First-principles data

[DFT (r2SCAN)] FeCoB (Fmmm), (111) slab, terminated by Co over B: γ_surf = 2.68 J m⁻²
[DFT (PBEsol)] FeCo4Pt (F-43m): theoretical electronic band gap = 0.00 eV
[hybrid DFT (HSE06)] Y4RuNi3 (I4/mmm), +1.5% biaxial strain in the (001) plane, other dimensions held: mean density of states in a window of roughly ±0.4 eV centred on E_F = 0.499 states/eV per atom
[r²SCAN+rVV10 with HSE06 band edges] Ti2AlC (0001) (P6_3/mmc) on BiVO4 (010) (Pbcn) (remark: this method failed a lab check: a barrier's change between two metals on one substrate): hole injection barrier = 3.27 eV